Simulation summary

## amorphous GeAsSbTeS (atomic ratio Ge:As:Sb:Te:S = 12:14:25:19.1:29.9)
a learned potential results
dens.: 4.654 g/cc
atomic density: 33.523 atoms/nm³
average number of nearest neighbors per atom: 2.767

## CaEu2Te3 [P-3m1, trigonal]
r2SCAN+rVV10 results
formation energy per atom: -1.95 eV/atom